Calculated properties

the Boltzmann equation for a metal (r²SCAN, scaled by Ziman's formula, with PBEsol's spin-orbit correction) predicts that BaIr2B2 in I4/mmm has an electrical resistivity due to phonon scattering at 77 K in the Ziman approximation, using r2SCAN with any correction for spin-orbit interaction of 3.31 μΩ-cm.
the Boltzmann equation for a metal (r²SCAN, scaled by Ziman's formula, with PBEsol's spin-orbit correction) gives Y₂SbTe₃ in P-4m2 (spin-orbit: if heavy) an electrical resistivity due to phonon scattering at 77 K in the Ziman approximation, using r2SCAN with any correction for spin-orbit interaction of 4.17 μΩ-cm.
the Boltzmann equation for a metal (r²SCAN, scaled by Ziman's formula, with PBEsol's spin-orbit correction) gives PbSn₃As₄ in Cmmm (spin-orbit: if heavy) an electrical resistivity due to phonon scattering at 77 K in the Ziman approximation, using r2SCAN with any correction for spin-orbit interaction of 3.15 μΩ-cm.